1. Co2HfTe3 in P21/m: r2SCAN+rVV10 maximum sphere-projected spin moment 1.85 μ_B
2. Ag2AuGeSe4 in No. 82: r2SCAN+rVV10 principal EFG component V_zz at the Ge site 0.07 ×10²¹ V/m², germanium electric field gradient (EFG) asymmetry parameter 0.00, modulus of the germanium nuclear quadrupole coupling e²Qq/h 0.320 MHz, highest Ge NQR frequency 0.053 MHz, principal EFG component V_zz at the Se site 25.9 ×10²¹ V/m², selenium electric field gradient (EFG) asymmetry parameter 0.39
3. Zr2TiAg2 intermetallic in No. 65: r²SCAN reflection dip wavelength λ_dip 680 nm, R_min at the reflectivity dip 60 %
4. copper gallium oxide CuGa2O4 in No. 141: r2SCAN+U mean atomic volume 10.2 A^3/atom
5. Ta5Ni8 intermetallic in No. 166, (10-11) surface, film thickness 12.2 Å: HSE N(E) within ~0.2 eV of E_F 0.612 states/eV per atom
6. La3Mg4Zn4 intermetallic in No. 71, (001) surface, terminated by a half layer of La, with 2 Mg beneath: r²SCAN WF 2.98 eV
7. C8H18BBr2NO2 in No. 2: r2SCAN+rVV10 shifted to the HSE06 gap n(0) 1.62, high-frequency dielectric constant 2.61, refractive index at 589 nm 1.63, Δn(λ → ∞) 0.044, optical birefringence at 589 nm 0.047, Abbe no. 55
8. MoOI4 in I4/m: rev-vdW-DF2 E_form -0.91 eV/atom
9. niobium nickel boride NbNiB in No. 63: r²SCAN average volume of niobium atoms by Bader partitioning 11.9 Å³, average volume of nickel atoms by Bader partitioning 12.5 Å³, average volume of boron atoms by Bader partitioning 8.8 Å³
10. Ce2PdIn8 intermetallic in No. 123, [100] axis strained by +3%, remaining dimensions unchanged: r²SCAN N(E) within ~0.4 eV of E_F 0.642 states/eV per atom, spin polarization near the Fermi level 33.76 %, largest atomic spin magnetic moment 0.923 μ_B
11. Sc2(SeO3)2(SeO4) in No. 14: r²SCAN Sc RMS displacement per axis at 0 K 0.043 angstrom, Se RMS displacement per axis at 0 K 0.039 angstrom, O RMS displacement per axis at 0 K 0.066 angstrom
12. AgF2 in Cmce: r2SCAN+rVV10 a-axis electron effective mass 0.73 m₀, m_e* along c 6.6 m₀, electron effective mass along the b axis 21 m₀